Simulation summary

DFT (LDA) run on Cd₂MgS₂Te [P3m1] finished: unit cell volume = 155.9 Å³, number of atoms in the cell = 6
DFT-r2SCAN run on Ti₅NbCN₅ [P3m1] finished: volume of the conventional unit cell (12 atoms) = 117.6 Å³
DFT-r2SCAN run on barium nickel iron oxide (Ba₃NiFe₂O₉) [P6₃mc] finished: conventional cell volume = 375.9 Å³, number of atoms in the cell = 30, volume per atom = 12.53 Å³
r²SCAN+rVV10 run on C₂₆H₂₀CoN₁₀S₂ [C2/m] finished: unit-cell volume (118 atoms) = 1208 Å³, volume per atom = 10.24 Å³